Simulation summary

- Fe8MnZn3O16 (space group P-4m2), at 300 K: r²SCAN+U ω at 50% κph accumulation (100 nm grains) 88 1/cm, ω at 90% κph accumulation (100 nm grains) 230 1/cm
- AgTe2O6 (space group P-31m): r²SCAN Re(ε) at 633 nm 3.5, imaginary part of the dielectric function at 633 nm 1.8
- Cu6ScY5 (space group Immm): r²SCAN density of states at the Fermi level 0.54 per eV per atom
- Zn2NiCo (space group I4/mmm): r²SCAN abs(CQ) for Ni 9.23 MHz, highest Ni NQR frequency 4.61 MHz, EFG tensor eigenvalue Vzz for Zn -1.97 ×10²¹ V/m², asymmetry parameter η of the Zn EFG tensor 0.00, abs(CQ) for Zn 5.81 MHz, highest Zn NQR frequency 1.74 MHz
- In4Ni2Mg (space group R-3m): r²SCAN imaginary dielectric function ε2 (interband only) at 0.5 eV 107, imaginary dielectric function ε2 (interband only) at 0.75 eV 44, imaginary dielectric function ε2 (interband only) at 1 eV 31, imaginary dielectric function ε2 (interband only) at 1.25 eV 24, imaginary dielectric function ε2 (interband only) at 1.5 eV 15, imaginary dielectric function ε2 (interband only) at 2 eV 13
- PtMnLi2O6 (space group C2): r²SCAN N(EF) with SOC 0.38 per eV per atom, cohesive energy Ec including the spin-orbit interaction 4.25 eV per atom
- Fe4WNb (space group F-43m): r²SCAN bulk modulus B 204 GPa
- Re(0001) on ZnF2(110) (rutile structure): r²SCAN+rVV10 (remark: this method failed a lab check: a work of adhesion's change between two substrates) work of interfacial separation per unit area 0.88 J/m^2, Wad (capped at 2γ_metal) 0.88 J/m^2, θc 137 degrees